Calculated properties

Sr3La3ScTe8 in R-3m
functional: r²SCAN+rVV10
Fermi-level DOS including spin-orbit effects: 0.38 per eV per atom

TiIrSn in Pnma, #62
functional: DFT-r2SCAN
Fermi-level DOS including spin-orbit effects: 0.56 per eV per atom

Ag14AuIn in Amm2, #38
functional: DFT-r2SCAN
Fermi-level DOS including spin-orbit effects: 0.26 per eV per atom

Rh4PdPt2 in R-3m
functional: DFT-r2SCAN
Fermi-level DOS including spin-orbit effects: 1.43 per eV per atom

Ba2MgPd4Bi3 in P-4m2, #115
functional: r²SCAN+rVV10
Fermi-level DOS including spin-orbit effects: 0.49 per eV per atom

Ag2TeO4 in Pbam, #55
functional: DFT-r2SCAN
Fermi-level DOS including spin-orbit effects: 0.03 per eV per atom

SrEu2NpO6 in C2/m, #12
functional: DFT-r2SCAN
Fermi-level DOS including spin-orbit effects: 1.09 per eV per atom

HfZrTiNi2Pd2As4 in Pm, #6
functional: DFT-r2SCAN
Fermi-level DOS including spin-orbit effects: 0.13 per eV per atom

CsRbPuCl4 in I4mm
functional: r²SCAN+rVV10
Fermi-level DOS including spin-orbit effects: 1.06 per eV per atom

Hf2TiNiPd3As4 in Pm, #6
functional: DFT-r2SCAN
Fermi-level DOS including spin-orbit effects: 0.11 per eV per atom

Cs3Pu3SnS8 in R-3m
functional: r²SCAN+rVV10
Fermi-level DOS including spin-orbit effects: 0.57 per eV per atom

Au2Si in Pna21
functional: DFT-r2SCAN
Fermi-level DOS including spin-orbit effects: 0.25 per eV per atom